{"formula": "LaAl2Ge2 (10-11)", "sg": "P-3m1", "case": "Al termination above Ge", "xc": "DFT (r2SCAN)", "surface energy [J m⁻²]": 0.73}